DFT results

Within r²SCAN-L, Pt2SnSi (#11) is found to have a N(E) within ~0.2 eV of E_F of 0.325 states/eV per atom.

LaI2F (#160) was studied in r²SCAN shifted to the HSE06 gap + spin-orbit coupling, where its static index of refraction (electronic only) equals 2.08, its electronic part of the relative permittivity (ε_el) equals 4.32, its index of refraction n for 589 nm light equals 2.16, its long-wavelength refractive-index anisotropy equals 0.058, its double refraction for 589 nm light equals 0.065 and its Abbe number equals 18.

Within SG4, WTiMo2S8 (#44) (ε_[001] = +2.4%, uniaxial) is found to have a N(E) within ~0.4 eV of E_F of 0.290 states/eV per atom.

Within r²SCAN+U, the (100) surface of K2NiZr2F12·6H2O (P21/c) (ending in F over H) is found to have a direction-averaged surface stress (tensile positive) of 0.1 N/m.

Within PBEsol, CsKO2 (C2/c) is found to have a calculated E_g (direct) of 2.164 eV.

Within r2SCAN, BaVTeO6 (#163) is found to have an average vibrational frequency of the barium atoms of 88 cm^-1, an average vibrational frequency of the vanadium atoms of 325 cm^-1, an average vibrational frequency of the tellurium atoms of 241 cm^-1 and an average vibrational frequency of the oxygen atoms of 442 cm^-1.

Within r2SCAN, GdYO2Cl2 (P4mm) is found to have an electron DOS mass m_de of 38 m0, a CB effective density of states at 300 K of 5.8e+21 per cm³, a splitting between the lowest CB and the next like-spin CB of 0.00 eV, a m_h* of 1.9 m0, a hole DOS effective mass of 6.3 m0 and an effective valence band density of states (300 K) of 3.9e+20 per cm³.

Within r²SCAN + spin-orbit coupling, CB electrons in Tl4O3 (#11) (remark: The undoped crystal's own electrons and holes change the coefficient by 10 μV/K or more up to 10¹⁸ per cm³ at 900 K, and the second set's often at heavier doping and lower temperature too. Those values hang on the gap, and on giving electrons and holes the same relaxation time. r2SCAN usually makes a gap too narrow. HSE06 gives these bands a gap of 1.19 eV) is found to have a maximum power factor per unit relaxation time (PF/τ) at 300 K of 4.4 ×10¹⁰ W/(m K² s), a maximum power factor per unit relaxation time (PF/τ) at 600 K of 15 ×10¹⁰ W/(m K² s) and a maximum power factor per unit relaxation time (PF/τ) at 900 K of 28 ×10¹⁰ W/(m K² s).

SrBeSi (#194) was studied in r²SCAN+rVV10, where its mass per unit volume equals 3.22 g/cm^3, its cohesion energy equals 3.89 eV per atom and its Fermi-level density of states equals 0.22 per eV per atom.

Within r2SCAN, Zr2AuAl (#139) is found to have a lightness (L*) of 72, a CIELAB a* (+ red, − green) of 3, a CIELAB b* of -2 and a metric chroma C*_ab of 4.

ZrPtS3Te (#156) ((0001) in-plane biaxial strain of +1%) was studied in r²SCAN+D3(BJ), where its E(ε) − E(0) equals 2.250 meV per atom and its average in-plane stress (tensile positive) equals 1.571 GPa.

Electrons in AgAlS2 (R-3m) was studied in r²SCAN + spin-orbit coupling, where its absolute Seebeck coefficient S(T = 900 K) at doping level N = 1e+18 cm⁻³ equals -663 μV/K, its absolute Seebeck coefficient S(T = 900 K) at doping level N = 1e+19 cm⁻³ equals -465 μV/K, its absolute Seebeck coefficient S(T = 900 K) at doping level N = 1e+20 cm⁻³ equals -270 μV/K and its absolute Seebeck coefficient S(T = 900 K) at doping level N = 1e+21 cm⁻³ equals -104 μV/K.